Ga4HgAs4Se in R3m, rhombohedral was studied in r2SCAN+rVV10, where its volume of the conventional unit cell (hexagonal axes) equals 707.1 Å³ and its number of atoms in the cell equals 30.

Within RPBE, CsCl-type AgY is found to have a volume of the conventional unit cell (2 atoms) of 50.14 Å³.

Within r2SCAN+rVV10, WSnS2Se2 in P3m1 is found to have a volume of the conventional unit cell of 132.5 Å³ and a number of atoms in the cell of 6.

Within r²SCAN, AuScSi in P-62m, hexagonal is found to have a volume of the conventional unit cell (Z = 3) of 156.2 Å³.

NbHfC in R3m, rhombohedral was studied in optB88-vdW, where its volume of the conventional unit cell (hexagonal axes) equals 137.4 Å³ and its number of atoms in the cell equals 9.

Within r²SCAN, AgLaO2 in P3m1, trigonal is found to have a volume of the conventional unit cell (4 atoms) of 69.72 Å³.

calcium metagermanate perovskite in Pnma, orthorhombic was studied in optB86b-vdW, where its volume of the conventional unit cell (Z = 4) equals 210.8 Å³ and its volume per atom equals 10.54 Å³.

ScNiOsH6 in F-43m was studied in r²SCAN, where its volume of the conventional unit cell (Z = 4) equals 281.5 Å³ and its volume per atom equals 7.820 Å³.

MnCuLiF6 in P42nm, tetragonal was studied in PBE+U, where its volume of the conventional unit cell (Z = 2) equals 204.8 Å³.

Sn4CoTh in Cmcm, orthorhombic was studied in r²SCAN, where its volume of the conventional unit cell equals 561.5 Å³, its number of formula units Z equals 4 and its volume per atom equals 23.40 Å³.

SnZrBa2N4 in I-4, tetragonal was studied in PET-OMAD-S (machine-learned potential), where its volume of the conventional unit cell (Z = 2) equals 300.7 Å³ and its volume per atom equals 18.79 Å³.

Within PET-OMAD-S (machine-learned potential), SnYCu in P63mc, hexagonal is found to have a volume of the conventional unit cell (6 atoms) of 124.7 Å³.